DFT (PBEsol) gives ScInN2 (space group P-4m2) (+2.4% uniaxial strain along [001], other dimensions held) a calculated direct band gap of 1.801 eV.